At the r2SCAN+rVV10 level, Sb3Te (Pmm2) shows a volume-normalized absorption cross section of a small nanosphere in water (400–700 nm) of 6.4 μm²/μm³ and a volume-normalized absorption cross section of a small nanosphere in water (700–1350 nm) of 1.4 μm²/μm³.